DFT results

Al$_2$O$_6$SrTh in #51 by r2SCAN meta-GGA -> conventional cell volume 215.4 Å³, number of atoms in the cell 20
Au$_2$U in #65 by DFT (PBEsol) -> conventional cell volume (6 atoms) 116.9 Å³
La2Se2S in P-3m1 by DFT (PBEsol) (remark: doubtful: it relaxed to a cell whose proportions differ from the given one's by over 8%) -> conventional cell volume 136.0 Å³, number of formula units Z 1, volume per atom 27.19 Å³
C$_3$Hf$_4$N$_2$Nb in #44 by r2SCAN meta-GGA -> conventional cell volume 237.1 Å³, number of atoms in the cell 20, volume per atom 11.85 Å³
ordered Mg$_{0.5}$Zn$_{0.5}$O in #156 by SevenNet-0 (machine-learned potential) -> conventional cell volume (4 atoms) 49.24 Å³
PbS$_2$Sn in #123 by DFT (PBEsol) -> conventional cell volume (4 atoms) 98.52 Å³, volume per atom 24.63 Å³
InNiSb in F-43m by rev-vdW-DF2 -> conventional cell volume 245.0 Å³, number of formula units Z 4, volume per atom 20.41 Å³
pyrite-type SiP2 in Pa-3 by RPBE -> conventional cell volume 192.6 Å³, number of atoms in the cell 12